| compound | space group | functional | remark | result |
|---|---|---|---|---|
| rhombohedral ZnPd3CuHf | R3m | PET-OMat-S (machine-learned potential) | - | unit-cell volume (hexagonal axes) 286.9 Å³; number of formula units Z 3; volume per atom 15.94 Å³ |
| orthorhombic WYbO4 | Cmmm | DFT (PBEsol) | doubtful | unit cell volume (Z = 2) 152.3 Å³; volume per atom 12.69 Å³ |
| tetragonal Cr2WVN2 | P4mm | DFT (PBE) | doubtful | unit cell volume (6 atoms) 61.75 Å³ |
| wolframite-type scandium niobate | - | r²SCAN+rVV10 | - | unit cell volume 138.5 Å³; number of atoms in the cell 12 |
| orthorhombic ErCsSe3S | Aem2 | MACE-MPA-0 (machine-learned potential) | not the ground state | cell volume V 691.9 Å³; number of atoms in the cell 24; volume per atom 28.83 Å³ |
| tetragonal Co3Rh | P4/mmm | DFT (PBEsol) | - | cell volume 45.28 Å³; number of formula units Z 1 |
| monoclinic Sn2Ag4La3 | C2/m | DFT (r2SCAN) | - | conventional cell volume (18 atoms) 475.7 Å³; volume per atom 26.43 Å³ |
| Mo2Zr Laves phase | - | r²SCANh | - | conventional cell volume 435.6 Å³; number of formula units Z 8 |
| tetragonal WMoO5 | I4mm | hybrid DFT (HSE06) | - | unit-cell volume (Z = 2) 242.8 Å³ |
| Zr | C2221 | DFT (r2SCAN) | - | cell volume 749.8 Å³; number of atoms in the cell 32 |
| rhombohedral In8Sc7LaF48 | R-3 | r²SCAN0 | - | unit cell volume (hexagonal axes, 192 atoms) 3116 Å³ |
| trigonal Sr2GeReO6 | P-3m1 | DFT (PBEsol) | not the ground state | unit-cell volume (Z = 1) 135.0 Å³ |